Task: estimate the PBE result for AgF₂ (Pa3̄, #205).
Answer: unit cell volume (Z = 4) 168.1 Å³

Task: estimate the revPBE result for Mo2AuGa (P4/mmm).
Answer: unit-cell volume (Z = 1) 64.46 Å³

Q: What does r²SCAN+D3(BJ)-ATM give for Al₃InP₂Sb₂ (P3m1, #156)?
A: The unit-cell volume (8 atoms) is 206.8 Å³ and the volume per atom is 25.84 Å³.

Q: What does PBE give for SnAuCaLi (F4̄3m, #216)?
A: The unit cell volume (Z = 4) is 335.2 Å³.

Q: What does r²SCAN+SOC give for AlGa₂N₂As (P3m1, #156)?
A: The volume of the conventional unit cell is 171.7 Å³ and the number of atoms in the cell is 12.

Task: estimate the MACE-MPA-0 (machine-learned potential) result for Eu₂SeTe (P4/mmm, #123).
Answer: unit cell volume 127.7 Å³, number of atoms in the cell 4 and volume per atom 31.92 Å³

Task: estimate the PET-OMat-S (machine-learned potential) result for CdHgAs4 (F222).
Answer: unit cell volume 651.4 Å³ and number of atoms in the cell 24

Task: estimate the r2SCAN result for AgSmAs₂ (P4/nmm, #129).
Answer: unit cell volume 169.2 Å³, number of formula units Z 2 and volume per atom 21.15 Å³

Task: estimate the HISS result for Au8Zn2Tl (C2/m).
Answer: unit cell volume (22 atoms) 397.0 Å³ and volume per atom 18.05 Å³

Task: estimate the r²SCAN+rVV10 result for c-BN.
Answer: volume of the conventional unit cell 46.92 Å³ and number of formula units Z 4

Q: What does r2SCAN give for GaPtRhFe₃ (Imm2, #44)?
A: The unit cell volume (24 atoms) is 317.3 Å³.

Task: estimate the MS2 result for Nb₃KO₈ (Cmcm, #63).
Answer: unit cell volume (48 atoms) 726.7 Å³

Task: estimate the MACE-MPA-0 (machine-learned potential) result for RuAg (Cmmm).
Answer: volume of the conventional unit cell (4 atoms) 63.65 Å³

Task: estimate the rev-vdW-DF2 result for BS (C2/m, #12).
Answer: unit cell volume (24 atoms) 337.4 Å³

Task: estimate the HSE06 result for PtPd₅ (P4/mmm, #123) (remark: doubtful: it relaxed to a cell whose proportions differ from the given one's by over 8%).
Answer: unit cell volume 89.54 Å³, number of atoms in the cell 6 and volume per atom 14.92 Å³

Q: What does r²SCAN+rVV10 give for Cr₄V₂C₃N₃ (P3m1, #156)?
A: The unit-cell volume is 98.95 Å³ and the number of atoms in the cell is 12.

Task: estimate the r2SCAN result for TlHg (Pm3̄m, #221).
Answer: cell volume V 56.32 Å³ and number of atoms in the cell 2

Task: estimate the PBEsol result for HfCaO₂F₂ (R3m, #160).
Answer: volume of the conventional unit cell (hexagonal axes) 217.1 Å³ and number of atoms in the cell 18

Q: What does SevenNet-l3i5 (machine-learned potential) give for KCs₃Te₂Cl₈I₄ (P4̄m2, #115)?
A: The unit cell volume is 696.1 Å³ and the number of formula units Z is 1.

Q: What does LDA give for GaAuSTe (R3m, #160)?
A: The conventional cell volume (hexagonal axes) is 296.5 Å³ and the number of atoms in the cell is 12.

Q: What does PET-MAD-S 1.6+D3(BJ) (machine-learned potential) give for CuAgZnSiS4 (I-4)?
A: The volume of the conventional unit cell is 302.5 Å³ and the number of formula units Z is 2.

Task: estimate the PBE+rVV10L result for hcp Re (P6₃/mmc, #194).
Answer: cell volume V (2 atoms) 29.73 Å³

Q: What does PET-OMAD-S (machine-learned potential) give for V₃HfC₄ (Pm3̄m, #221)?
A: The unit cell volume is 77.59 Å³ and the number of formula units Z is 1.

Q: What does MACE-MPA-0 (machine-learned potential) give for ScLaO₃ (P3̄m1, #164)?
A: The unit cell volume is 139.5 Å³ and the number of atoms in the cell is 10.

Q: What does LDA give for Ti2MoAl (Fm-3m)?
A: The unit cell volume (Z = 4) is 241.8 Å³.

Task: estimate the PET-OMat-S (machine-learned potential) result for ZnNiY₂Si₂ (Pmm2, #25).
Answer: unit cell volume 113.9 Å³ and number of formula units Z 1

Q: What does PBE give for FeCo (Cmmm, #65)?
A: The unit cell volume is 45.98 Å³ and the number of formula units Z is 2.

Task: estimate the r2SCAN result for Fe₂YCP (Cmcm, #63).
Answer: unit-cell volume 265.8 Å³ and number of formula units Z 4

Q: What does r²SCAN+rVV10 give for AlSrF₅ (P2₁/c, #14)?
A: The unit cell volume (56 atoms) is 696.6 Å³.

Q: What does SCAN+rVV10 give for Pt₃SSe₅ (R3, #146)?
A: The cell volume (hexagonal axes) is 564.6 Å³, the number of formula units Z is 3 and the volume per atom is 20.91 Å³.

Q: What does BLYP give for MoNa₃O₄Cl (P4/nmm, #129)?
A: The cell volume (Z = 2) is 318.6 Å³.

Q: What does LDA give for Pb₂SiGe₃ (Cm, #8)?
A: The cell volume is 313.1 Å³ and the number of formula units Z is 2.